{"formula": "cubic ordered Mg0.75Hg0.25Te", "sg": "P-43m", "xc": "r2SCAN+rVV10 and r2SCAN", "position of the strongest Raman peak [cm-1]": 125, "integrated intensity of the strongest Raman line as a percentage of the total": 81, "Raman scattering efficiency of the most intense mode [×10⁻⁹ per cm per sr]": 1600, "sum of the scattering efficiencies of all Raman lines [×10⁻⁹ per cm per sr]": 1900, "mean optical dielectric constant": 6.29}
{"formula": "FeCu4ZnAl2", "sg": "P4/mmm", "xc": "r2SCAN meta-GGA", "relative change in magnetic moment per unit volumetric strain, (dM/M)/(dV/V)": 0.54}
{"formula": "NiRuGaAl", "sg": "Pmmm", "xc": "r2SCAN meta-GGA", "spectral width of the indefinite-permittivity range [eV]": 0.00, "⟨ε2^inter⟩ (800–2500 nm)": 19}
{"formula": "AgCu2PS4", "sg": "I-42m", "case": "Cl on S's site", "xc": "HSE06 hybrid DFT", "remark": "further charges may be stable", "transition level (+1/-1) above Ev [eV]": 1.15, "transition level (+1/-1) below Ec [eV]": 1.38}
{"formula": "HfxSi1−xO2 (x = 0.6)/GaSb interface", "xc": "r2SCAN meta-GGA", "remark": "a learned potential made the glass; this method failed its lab check", "dielectric film density [g/cm3]": 5.675, "electronic contribution to the insulator's dielectric constant": 3.046}
{"formula": "monoclinic Ni3Ca2Ge2", "sg": "C2/m", "xc": "r2SCAN meta-GGA", "spectral width of the indefinite-permittivity range [eV]": 0.00, "⟨ε2^inter⟩ (800–2500 nm)": 30}
{"formula": "orthorhombic Al4RuLa", "sg": "Pmma", "xc": "r2SCAN meta-GGA", "Ru quadrupolar coupling magnitude [MHz]": 32.2, "highest NQR transition frequency for Ru [MHz]": 9.18}
{"formula": "hexagonal ZnCuRh2Ca4", "sg": "P-6m2", "xc": "r2SCAN+rVV10", "Ca 3d PDOS at EF (states/eV/Ca atom)": 0.42, "Rh 4d PDOS at EF (states/eV/Rh atom)": 0.58, "Cu 3d PDOS at EF (states/eV/Cu atom)": 0.33, "Zn 3d PDOS at EF (states/eV/Zn atom)": 0.017}
{"formula": "VW4Si10", "sg": "Fmmm", "case": "(001) surface, 11.3 Å film", "xc": "PET-OMat-S (machine-learned potential)", "E_surf [J/m²]": 2.11}
{"formula": "BaSrAu3", "sg": "Cmcm", "xc": "r2SCAN meta-GGA", "N(EF) including spin-orbit coupling [per eV per atom]": 0.46}
{"formula": "orthorhombic Ti2HfP", "sg": "Cmcm", "xc": "r2SCAN meta-GGA", "G-modulus [GPa]": 87, "Young's modulus [GPa]": 218}
{"formula": "cubic Al14Mg13", "sg": "Im-3m", "case": "(1 0 0) surface, Al-terminated, with 4 Al beneath", "xc": "r2SCAN meta-GGA", "E_surf [J/m²]": 0.88}